DFT results

Ga2Se2Te (I4_1md) by r2SCAN => cell volume V (20 atoms) 582.6 Å³, volume per atom 29.13 Å³
Cu2Hg2O5 (I4_1/a) by r2SCAN+rVV10 => cell volume V (36 atoms) 465.1 Å³
HfNbCS (P-6m2) by PBEsol => cell volume V 111.0 Å³, number of formula units Z 2, volume per atom 13.88 Å³
Ni3AuCu2In2 (Amm2) by PBEsol => cell volume V 220.5 Å³, number of atoms in the cell 16, volume per atom 13.78 Å³
hafnium disulphide (Pbcn) by MS-B86bl => cell volume V (Z = 4) 266.9 Å³
Lu3Cu3Sb4 (I-43d) by r2SCAN+rVV10 => cell volume V (Z = 4) 830.0 Å³
CsTlO2 (R-3m) by r2SCAN+D3(BJ)-ATM => cell volume V (hexagonal axes) 217.9 Å³, number of atoms in the cell 12
Fe2CoAl (Pmmm) by r2SCAN => cell volume V (4 atoms) 47.16 Å³, volume per atom 11.79 Å³